compound  symmetry  theory  result
NbRuGa  P-62m  r2SCAN  energy above the convex hull 96 meV per atom; crystal binding energy relative to isolated atoms 5.63 eV/atom; Fermi-level density of states 0.44 per eV per atom; Sommerfeld parameter γ from the bare DOS at E_F 3.15 mJ/(mol K²); crystal density 9.45 g/cm³
SrMg3Zn2  C2/m  r2SCAN  energy above the convex hull 19 meV per atom; crystal binding energy relative to isolated atoms 1.78 eV/atom; Fermi-level density of states 0.54 per eV per atom; Sommerfeld parameter γ from the bare DOS at E_F 7.68 mJ/(mol K²); crystal density 3.34 g/cm³
monoclinic Ta2TiW4  No. 12  PBEsol+DMFT  electronic specific-heat coefficient γ 13.489 mJ/(mol K²)
rhombohedral Mo7Ti  No. 166  r2SCAN  energy above the convex hull 10 meV per atom; crystal binding energy relative to isolated atoms 5.59 eV/atom; Fermi-level density of states 0.48 per eV per atom; Sommerfeld parameter γ from the bare DOS at E_F 9.04 mJ/(mol K²); crystal density 9.57 g/cm³